First-principles data

Calculations on NbWAl (Cmcm) with PET-OMat-S (machine-learned potential) yield a volume of the unit cell of 198.8 Å³ and a number of formula units Z of 4.
With DFT (PBEsol), we obtain for monoclinic Cs$_2$ZnGe$_3$S$_8$ (P2$_1$/c) (remark: it relaxed far from the starting structure) a unit cell volume (56 atoms) of 1552 Å³ and a volume per atom of 27.72 Å³.
Calculations on tetragonal Bi$_2$O$_2$S (I4/mmm) with DFT (PBE) yield a volume of the conventional unit cell of 183.6 Å³, a number of atoms in the cell of 10 and a volume per atom of 18.36 Å³.
Calculations on rhombohedral Mg$_4$ZnSe$_5$ (R-3m) with r2SCAN meta-GGA yield a volume of the conventional unit cell (hexagonal axes) of 604.6 Å³ and a number of formula units Z of 3.
Calculations on cubic BaPb$_4$WO$_8$ (F-43m) with r2SCAN meta-GGA yield a volume of the unit cell (56 atoms) of 1156 Å³ and a volume per atom of 20.65 Å³.
With optB86b-vdW, we obtain for IrPtGeSi (Pmn21) a volume of the conventional unit cell (8 atoms) of 123.9 Å³ and a volume per atom of 15.49 Å³.
Calculations on RhPtCu2 (R-3m) with r2SCAN meta-GGA yield a cell volume (hexagonal axes) of 159.0 Å³ and a number of formula units Z of 3.
With DFT (PBEsol), we obtain for tetragonal HfZr$_5$N$_6$ (P4/mmm) a volume of the conventional unit cell (12 atoms) of 140.7 Å³ and a volume per atom of 11.73 Å³.
Calculations on cubic PdSe$_2$ (Pa-3) with optPBE-vdW yield a unit cell volume of 251.7 Å³ and a number of formula units Z of 4.
Calculations on cubic ZrRuFeSi (F-43m) with r²SCAN+rVV10 yield a unit cell volume of 220.2 Å³, a number of formula units Z of 4 and a volume per atom of 13.76 Å³.
Calculations on orpiment (As2S3) (P21/c) with r²SCAN+rVV10 yield a unit cell volume (Z = 4) of 472.2 Å³.
Calculations on orthorhombic Sr$_2$LiAgP$_2$ (Pmm2) with r2SCAN meta-GGA yield a volume of the conventional unit cell (12 atoms) of 277.0 Å³ and a volume per atom of 23.09 Å³.
Calculations on rhombohedral In$_4$GaP$_4$Bi (R3m) with GFN1-xTB (tight binding) yield a volume of the conventional unit cell (hexagonal axes, 30 atoms) of 843.5 Å³.
With DFT (PBEsol), we obtain for tetragonal Ag$_2$ZnSnS$_4$ (I-42m) a unit cell volume (16 atoms) of 356.3 Å³ and a volume per atom of 22.27 Å³.
Calculations on HgZn3S3Te (Cm) with DFT (PBEsol) yield a cell volume of 361.3 Å³ and a number of formula units Z of 2.
Calculations on AgO (P21/c) with r2SCAN meta-GGA yield a cell volume V of 108.2 Å³ and a number of formula units Z of 4.
With r²SCAN+U, we obtain for orthorhombic Ni$_2$GeO$_4$ (Imma) a volume of the conventional unit cell of 568.4 Å³ and a number of formula units Z of 8.
Calculations on tetragonal Sr$_2$Fe$_2$OS$_2$F$_2$ (I4/mmm) with DFT (PBEsol) yield a unit-cell volume (Z = 2) of 275.5 Å³.
With r2SCAN meta-GGA, we obtain for In6Ga6AsP2Sb9 (P1) a unit cell volume of 713.8 Å³ and a number of formula units Z of 1.
With r²SCAN+U, we obtain for rhombohedral Ni$_5$O$_8$ (R-3m) a unit cell volume (hexagonal axes) of 399.8 Å³, a number of atoms in the cell of 39 and a volume per atom of 10.25 Å³.
With r²SCAN+U, we obtain for triclinic Ho$_2$CuGe$_4$O$_{12}$ (P-1) a cell volume V (Z = 1) of 248.5 Å³ and a volume per atom of 13.08 Å³.
Calculations on rhombohedral Ba$_2$PdGa (R3m) with r²SCAN+rVV10 yield a volume of the unit cell (hexagonal axes) of 456.7 Å³, a number of formula units Z of 3 and a volume per atom of 38.06 Å³.
Calculations on orthorhombic Lu$_2$ScFe$_2$Si$_3$ (Cmcm) with r2SCAN meta-GGA yield a conventional cell volume (32 atoms) of 543.7 Å³.
Calculations on orthorhombic SrTaO$_3$ (Imma) with MACE-MPA-0 (machine-learned potential) yield a cell volume V (20 atoms) of 266.7 Å³ and a volume per atom of 13.33 Å³.
With r²SCAN+rVV10, we obtain for rhombohedral K$_2$LiAsBr$_6$ (R-3) a volume of the conventional unit cell (hexagonal axes, Z = 3) of 869.7 Å³.
With r²SCAN+rVV10, we obtain for C10H15Br2Cl3O (P21) a cell volume (62 atoms) of 713.0 Å³ and a volume per atom of 11.50 Å³.
Calculations on half-Heusler HfIrSb with DFT-LDA yield a cell volume V (12 atoms) of 240.1 Å³.
Calculations on rhombohedral Rb$_2$SnTe$_3$O$_{12}$ (R-3m) with r2SCAN meta-GGA yield a cell volume V (hexagonal axes) of 797.6 Å³ and a number of formula units Z of 3.
Calculations on monoclinic Be$_3$Cd$_4$SeTe$_6$ (Cm) with DFT (PBEsol) yield a volume of the unit cell (28 atoms) of 772.9 Å³.
Calculations on monoclinic HfZrN$_2$O (Cm) with MACE-MPA-0+D3(BJ) (machine-learned potential) yield a conventional cell volume (30 atoms) of 360.7 Å³.
Calculations on Ac3Ta3N8 (P4/mbm) with r2SCAN meta-GGA yield a volume of the unit cell of 413.6 Å³ and a number of atoms in the cell of 28.
With DFT-LDA, we obtain for orthorhombic Ag$_2$Al (Cmcm) a unit cell volume (12 atoms) of 188.4 Å³ and a volume per atom of 15.70 Å³.